DFT results

## Ruddlesden-Popper Ba2S4Zr, vanadium substitutional on Zr
r2SCAN+rVV10 with HSE06 band edges results
remark: The perfect crystal gains by a distortion that a defect or a carrier set off in another calculation, so it is probably unstable at 0 K, and these numbers are for the undistorted form
ZPL (e⁻ capture at q = +1): 0.74 eV
lattice reorganization energy λ (e⁻ capture, initial q = +1): 0.58 eV
mean phonon energy of the q → q − 1 electron-capture transition with q = +1: 34 meV
lower limit of the Huang-Rhys parameter for electron capture at q = +1: 17.3
classical barrier height E_b for radiationless electron capture at defect charge +1: 0.01 eV

## La6O2Pb3 (I4/mmm)
r2SCAN results
min. optical phonon freq. at Γ (imag. as negative): 36.93 cm^-1

## sapphire (Al2O3), (Si_Al + Cl_O) complex
r2SCAN results
binding energy (energy cost of separating the pair) for Cl_O^• + Si_Al^• → (Cl_O–Si_Al)^••: -0.45 eV
binding energy (energy cost of separating the pair) for Cl_O^• + Si_Al′ → (Cl_O–Si_Al)^×: 1.48 eV

## CeCuMgS3 (P2_1/m)
r2SCAN results
EFG tensor eigenvalue V_zz for Cu: 0.64 ×10²¹ V/m²
Cu quadrupolar asymmetry parameter η_Q: 0.14
absolute value of eQV_zz/h at the copper nucleus: 3.41 MHz
highest ν_NQR(Cu): 1.71 MHz
EFG tensor eigenvalue V_zz for Mg: -0.49 ×10²¹ V/m²
Mg quadrupolar asymmetry parameter η_Q: 0.38

## PPd3Sr (P4/nmm)
r2SCAN results
remark: metallic, and in good metals electrons carry most of the heat
B/G: 2.76
v_l: 4.53 km s⁻¹
transverse elastic wave velocity v_t: 2.24 km s⁻¹
average sound velocity: 2.51 km s⁻¹
Debye temp.: 283 K
minimum phonon thermal conductivity: 0.71 W m⁻¹ K⁻¹

## B2BaGeS6 (P1)
r2SCAN results
elastic modulus c45: 6.2 GPa
elastic modulus c46: 7.5 GPa
elastic modulus c56: 1.9 GPa

## PtSe (R3m), +2% biaxial strain in the (0001) plane
PET-OMAD-S (machine-learned potential) results
elastic strain energy: 5.954 meV/atom
mean in-plane normal stress in the tension-positive convention: 2.459 GPa

## TcZr3 (Immm)
r2SCAN results
bare plasma frequency ω_pl: 4.40 eV
rms Fermi velocity ⟨v_F²⟩^(1/2): 4.24 ×10⁵ m/s
ρλ: 12.1 ×10⁻¹⁶ Ω m²
minimum plasma frequency: 4.21 eV
maximum plasma energy ħω_p: 4.63 eV
ρλ along the most favorable axis: 10.4 ×10⁻¹⁶ Ω m²

## AuPd14Sb (Amm2)
r2SCAN results
4d-projected local density of states at the Fermi level per eV per palladium atom: 1.23
5d-projected local density of states at the Fermi level per eV per gold atom: 0.17
5s-projected local density of states at the Fermi level per eV per antimony atom: 0.11
5p-projected local density of states at the Fermi level per eV per antimony atom: 0.27

## NbPd2 (Immm), at 6 GPa
LDA results
min. optical phonon freq. at Γ (imag. as negative): 150.2 cm^-1

## AgBF4(210) surface (Pnma), terminated by F over F, F and AgBF, from the bulk band edges
HSE06 results
surface ionization energy: 9.11 eV

## WRh2Al (P4/mmm), +2% biaxial strain in the (100) plane, other dimensions held
HSE06 results
electronic density of states near the Fermi level (within about 0.2 eV): 0.212 states/eV per atom
average Fermi velocity: 8.408 10⁵ m/s
elastic strain energy: 21.36 meV/atom
mean in-plane normal stress in the tension-positive convention: 11.96 GPa